Computed values

[MS2] FrCsPtH2 (space group Cmcm): volume of the conventional unit cell = 528.2 Å³, number of formula units Z = 4
[DFT (r2SCAN)] trigonal BNO4 (space group P3121, no. 152): volume of the conventional unit cell = 136.1 Å³, number of formula units Z = 3
[DFT (r2SCAN)] tetragonal copper zinc tin sulphide (Cu2ZnSnS4) (space group I-42m, no. 121): volume of the conventional unit cell = 317.0 Å³, number of formula units Z = 2
[DFT (r2SCAN)] rhombohedral U3AcCs2O12 (space group R-3m, no. 166): volume of the conventional unit cell (hexagonal axes) = 1051 Å³, number of formula units Z = 3, volume per atom = 19.47 Å³
[MACE-MPA-0 (machine-learned potential)] InGaAl2O6 (space group R3): volume of the conventional unit cell (hexagonal axes) = 299.2 Å³, number of formula units Z = 3, volume per atom = 9.973 Å³
[DFT (r2SCAN)] trigonal Ti6Sc5Mg7S24 (space group P-3m1, no. 164): volume of the conventional unit cell (Z = 1) = 865.2 Å³
[PET-OMAD-S (machine-learned potential)] niobium germanium carbide MAX phase (space group P63/mmc, no. 194): volume of the conventional unit cell (Z = 2) = 112.5 Å³, volume per atom = 14.06 Å³
[DFT (r2SCAN)] hexagonal lanthanum mononitride (LaN) (space group P63/mmc, no. 194): volume of the conventional unit cell = 73.59 Å³, number of atoms in the cell = 4
[DFT (r2SCAN)] trigonal Ce2PoO6 (space group P-3m1, no. 164): volume of the conventional unit cell (Z = 1) = 120.7 Å³
[r2SCAN+rVV10] tetragonal AlInSi2Se6 (space group P4/mbm, no. 127): volume of the conventional unit cell = 1151 Å³, number of atoms in the cell = 40, volume per atom = 28.77 Å³
[r2SCAN+rVV10] monoclinic Ni2Bi2S5 (space group C2/m, no. 12): volume of the conventional unit cell (18 atoms) = 373.0 Å³
[DFT (r2SCAN)] rhombohedral Ga13Ag2 (space group R-3m, no. 166): volume of the conventional unit cell (hexagonal axes) = 864.9 Å³, number of formula units Z = 3
[PET-OMat-S (machine-learned potential)] SnGe3Si2N8 (space group Pm): volume of the conventional unit cell = 175.8 Å³, number of atoms in the cell = 14
[hybrid DFT (HSE06)] hexagonal GaPt2Al4Si (space group P-6m2, no. 187): volume of the conventional unit cell (Z = 1) = 127.5 Å³
[PET-OMat-S (machine-learned potential)] zincblende mercury(II) selenide (space group F-43m, no. 216): volume of the conventional unit cell = 246.6 Å³, number of atoms in the cell = 8
[r2SCAN+U] monoclinic iron monoxide (FeO) (space group C2/c, no. 15): volume of the conventional unit cell (Z = 4) = 82.40 Å³